Computed values

r2SCAN meta-GGA run on Heusler Co2FeGe [Fm-3m] finished: imaginary part of the dielectric constant due to interband transitions at 3 eV = 15, imaginary part of the dielectric constant due to interband transitions at 5 eV = 8.7
r2SCAN meta-GGA run on PdCa3N [Pm-3m] finished: imaginary part of the dielectric constant due to interband transitions at 3 eV = 12, imaginary part of the dielectric constant due to interband transitions at 5 eV = 1.9